Computed values

Compound, Symmetry, Functional, Result
K7Fe5S10, "C2/c, No. 15", r²SCAN+rVV10, rms displacement along one axis at 298 K (K) 0.154 Å; rms displacement along one axis at 298 K (Fe) 0.113 Å; rms displacement along one axis at 298 K (S) 0.130 Å
Ce(IO3)2F2, Pna21, r2SCAN meta-GGA, field gradient Vzz (Ce) -13.1 ×10²¹ V/m²; field gradient's asymmetry (Ce) 0.89
Bi2CrSe4, "C2/m, No. 12", HSE06 hybrid DFT, calculated least direct gap 0.49 eV
CoPd12Au3, "P4/mmm, No. 123", r2SCAN meta-GGA, states at the Fermi level 0.96 per eV per atom